{"formula": "α-TiAu", "case": "Mo on the Ti site, on 1 of 16 sublattice sites", "xc": "r2SCAN", "unit-cell edge length a [angstrom]": 3.325, "cell length c [angstrom]": 6.075, "mean distance between the dopant and its 14 nearest neighbours [angstrom]": 2.984, "atomic volume change ΔΩ/Ω0 [%]": -0.237}
{"formula": "MnBiS₂Cl", "sg": "Pnma", "xc": "HSE06", "remark": "not the ground state", "calculated band gap Eg [eV]": 2.3}
{"formula": "Al₂Ge₂O₇", "sg": "C2/c", "case": "O self-interstitial", "xc": "HSE06", "(0/+1) CTL above the VBM [eV]": 2.44, "(0/+1) CTL below the CBM [eV]": 3.18, "(−2/0) CTL above the VBM [eV]": 2.84, "(−2/0) CTL below the CBM [eV]": 2.78}
{"formula": "ordered In₀.₁₂₅Ga₀.₇₅Al₀.₁₂₅", "sg": "Amm2", "xc": "r2SCAN", "density of states at the Fermi level [per eV per atom]": 0.43}
{"formula": "ThAs", "sg": "Fm-3m", "xc": "Eliashberg theory (on r²SCAN's linear response, with PBEsol's spin-orbit correction)", "r2SCAN electronic specific heat coefficient γ, including any spin-orbit correction [mJ/(mol K²)]": 4.67, "anisotropic Migdal–Eliashberg critical temperature Tc (r²SCAN, SOC-corrected where applicable) [K]": 0.3, "dimensionless e-ph coupling constant": 0.41, "superconducting critical temperature Tc from the isotropic Eliashberg equations [K]": 0.3, "defect-free London length λL calculated with r2SCAN, including the spin-orbit correction if any [nm]": 44, "intrinsic coherence length ξ0 (r²SCAN, SOC-corrected where applicable) [nm]": 2396}
{"formula": "BaCa2Br6", "sg": "P-31m", "case": "+1.2% uniaxial strain along [0001]", "xc": "DD-RSH-CAM", "calculated lowest direct band-gap energy E_dir [eV]": 7.658}
{"formula": "Hf₂Zr₂C₃", "sg": "C2/m", "case": "(100) surface plane, outermost layer half a plane of C, subsurface HfZr", "xc": "r2SCAN", "work function φ [eV]": 4.7}
{"formula": "La₂Pt₃InAl₄", "sg": "P4̄m2", "xc": "r2SCAN", "abs(CQ) for In [MHz]": 234, "maximum indium nuclear quadrupole resonance (NQR) frequency [MHz]": 39.0}
{"formula": "amorphous Ge17Se83", "xc": "r²SCAN+rVV10", "remark": "a learned potential made the glass; its conductivities tend to be high", "k_min(300 K) in the Cahill-Pohl model [W/mK]": 0.23, "Cahill–Pohl κ_min in the high-temperature limit [W/mK]": 0.23, "vL [km/s]": 1.98, "vT [km/s]": 1.05}
{"formula": "hexagonal CsCdBr₃", "case": "Pr on the Cd site", "xc": "r²SCAN+rVV10 with HSE06 band edges", "remark": "4f levels left out", "(0/+1) CTL above the VBM [eV]": 3.26, "(0/+1) CTL below the CBM [eV]": 0.86, "(−1/0) CTL above the VBM [eV]": 3.26, "(−1/0) CTL below the CBM [eV]": 0.86}
{"formula": "CuHg2GaS4", "sg": "I-4", "case": "(110) surface, ending in half a plane of CuHg over S", "xc": "r2SCAN", "surface energy [J m-2]": 0.5}
{"formula": "La2Fe2Si2N", "sg": "C2/m", "xc": "r2SCAN", "B0 [GPa]": 86}